Computed values

1. La3Co2 (R-3c): r²SCAN electrons per atom (filled shells, La 5d) 2.3, band centre from the Fermi level (filled shells, La 5d) -1.72 eV, electrons per atom (filled shells, La 4f) 0.2, band centre from the Fermi level (filled shells, La 4f) -1.31 eV, electrons per atom (filled shells, Co 3d) 8.0, band centre from the Fermi level (filled shells, Co 3d) -1.45 eV
2. KNi3AlSi3O10(OH)2 (P1, no. 1): r²SCAN+U electrons per atom (filled shells, K 3p) 6.0, band centre from the valence band top (filled shells, K 3p) -12.66 eV, electrons per atom (filled shells, Ni 3d) 8.2, band centre from the valence band top (filled shells, Ni 3d) -2.45 eV, electrons per atom (filled shells, Al 3p) 0.7, band centre from the valence band top (filled shells, Al 3p) -4.30 eV
3. MgGeF4 (C2, no. 5): r²SCAN+rVV10 electrons per atom (filled shells, Ge 4s) 1.7, band centre from the valence band top (filled shells, Ge 4s) -3.62 eV, electrons per atom (filled shells, Ge 4p) 1.0, band centre from the valence band top (filled shells, Ge 4p) -3.18 eV, electrons per atom (filled shells, F 2p) 5.7, band centre from the valence band top (filled shells, F 2p) -3.59 eV
4. CrNbSe5 (chromium niobium selenide) (P21/m, no. 11): r²SCAN+rVV10 electrons per atom (filled shells, Cr 3d) 4.8, band centre from the Fermi level (filled shells, Cr 3d) -2.10 eV, electrons per atom (filled shells, Nb 4d) 4.0, electrons per atom (filled shells, Se 4p) 4.3, band centre from the Fermi level (filled shells, Se 4p) -3.39 eV
5. MnZn6Ga2 (C2/m): r²SCAN electrons per atom (filled shells, Mn 3d) 5.8, band centre from the Fermi level (filled shells, Mn 3d) -3.08 eV, electrons per atom (filled shells, Zn 3d) 10, band centre from the Fermi level (filled shells, Zn 3d) -8.02 eV, electrons per atom (filled shells, Ga 4s) 1.5, band centre from the Fermi level (filled shells, Ga 4s) -6.92 eV
6. Ba-Pd-Zn compound Ba2Pd2Zn (Immm, no. 71): r²SCAN electrons per atom (filled shells, Ba 5p) 6.0, band centre from the Fermi level (filled shells, Ba 5p) -14.12 eV, electrons per atom (filled shells, Pd 4d) 9.6, band centre from the Fermi level (filled shells, Pd 4d) -2.90 eV, electrons per atom (filled shells, Zn 3d) 10, band centre from the Fermi level (filled shells, Zn 3d) -7.35 eV
7. Ta-Pd compound Ta2Pd (P4/nmm, no. 129): r²SCAN electrons per atom (filled shells, Ta 5d) 4.0, band centre from the Fermi level (filled shells, Ta 5d) -2.12 eV, electrons per atom (filled shells, Pd 4d) 9.2, band centre from the Fermi level (filled shells, Pd 4d) -3.67 eV
8. BaCrSe2 (barium chromium selenide) (P4/nmm, no. 129): r²SCAN+rVV10 electrons per atom (filled shells, Ba 5p) 6.0, band centre from the Fermi level (filled shells, Ba 5p) -14.06 eV, electrons per atom (filled shells, Cr 3d) 4.9, band centre from the Fermi level (filled shells, Cr 3d) -2.44 eV, electrons per atom (filled shells, Se 4p) 5.1, band centre from the Fermi level (filled shells, Se 4p) -3.54 eV
9. Li3Ba2HgSb4 (lithium barium mercury antimonide) (P-4m2, no. 115): r²SCAN+rVV10 electrons per atom (filled shells, Ba 5p) 6.0, band centre from the Fermi level (filled shells, Ba 5p) -13.90 eV, electrons per atom (filled shells, Hg 5d) 9.9, band centre from the Fermi level (filled shells, Hg 5d) -7.63 eV, electrons per atom (filled shells, Sb 5s) 1.8, band centre from the Fermi level (filled shells, Sb 5s) -9.16 eV
10. Ta3CrB8 (P6/mmm): r²SCAN electrons per atom (filled shells, Ta 5d) 3.9, band centre from the Fermi level (filled shells, Ta 5d) -5.03 eV, electrons per atom (filled shells, Cr 3d) 5.0, band centre from the Fermi level (filled shells, Cr 3d) -2.72 eV, electrons per atom (filled shells, B 2p) 2.5, band centre from the Fermi level (filled shells, B 2p) -6.56 eV
11. WPdB (Cmcm): r²SCAN electrons per atom (filled shells, W 5d) 4.8, band centre from the Fermi level (filled shells, W 5d) -3.91 eV, electrons per atom (filled shells, Pd 4d) 9.2, band centre from the Fermi level (filled shells, Pd 4d) -3.65 eV, electrons per atom (filled shells, B 2p) 2.6, band centre from the Fermi level (filled shells, B 2p) -6.13 eV
12. Na2ScCl5 (sodium scandium chloride) (Cmcm, no. 63): r²SCAN+rVV10 electrons per atom (filled shells, Sc 3d) 1.5, electrons per atom (filled shells, Cl 3p) 5.6, band centre from the valence band top (filled shells, Cl 3p) -1.36 eV
13. Mg-Ir compound Mg13Ir (C2/m, no. 12): r²SCAN electrons per atom (filled shells, Ir 5d) 8.7, band centre from the Fermi level (filled shells, Ir 5d) -2.55 eV
14. La2Ni4Sn3Sb (P-4m2): r²SCAN electrons per atom (filled shells, Sn 5s) 1.4, band centre from the Fermi level (filled shells, Sn 5s) -7.71 eV, electrons per atom (filled shells, Sn 5p) 2.9, band centre from the Fermi level (filled shells, Sn 5p) -2.84 eV, electrons per atom (filled shells, Sb 5s) 1.5, band centre from the Fermi level (filled shells, Sb 5s) -10.15 eV
15. Ca3Pt8As (calcium platinum arsenide) (R3m, no. 160): r²SCAN electrons per atom (filled shells, Pt 5d) 9.1, band centre from the Fermi level (filled shells, Pt 5d) -3.26 eV, electrons per atom (filled shells, As 4s) 1.8, band centre from the Fermi level (filled shells, As 4s) -11.17 eV, electrons per atom (filled shells, As 4p) 3.5, band centre from the Fermi level (filled shells, As 4p) -4.04 eV
16. AlGeTe3 (Cmc21, no. 36): r²SCAN+rVV10 electrons per atom (filled shells, Al 3p) 1.9, electrons per atom (filled shells, Ge 4s) 1.7, band centre from the Fermi level (filled shells, Ge 4s) -7.65 eV, electrons per atom (filled shells, Ge 4p) 2.3, electrons per atom (filled shells, Te 5s) 1.7, band centre from the Fermi level (filled shells, Te 5s) -10.91 eV